MoO12W3 in P4/mmm, No. 123 / PET-OMat-S (machine-learned potential) / volume of the unit cell: 227.8 Å³ / number of formula units Z: 1 / volume per atom: 14.24 Å³
B2NbW2 in P4/mbm, No. 127 / HSE06 / cell volume V: 117.4 Å³ / number of atoms in the cell: 10 / volume per atom: 11.74 Å³